Computed values

Within r²SCAN+rVV10, melt-quenched amorphous Hf$_{0.72}$Si$_{0.19}$Zr$_{0.09}$O$_{0.8}$N$_{0.8}$ (remark: a learned potential made the glass) is found to have a Cahill-Pohl lower limit to the thermal conductivity at 300 K of 0.98 W m-1 K-1, a Cahill–Pohl κ$_{min}$ in the high-temperature limit of 1.1 W m-1 K-1, a speed of sound (longitudinal) of 5.19 km/s and a S-wave velocity of 2.73 km/s. TiPd4Zn2Ga (space group P4/mmm) was studied in r2SCAN, where its avg. Bader vol. (Ti) equals 9.7 Å³, its avg. Bader vol. (Pd) equals 17.6 Å³, its avg. Bader vol. (Zn) equals 11.7 Å³ and its avg. Bader vol. (Ga) equals 12.1 Å³.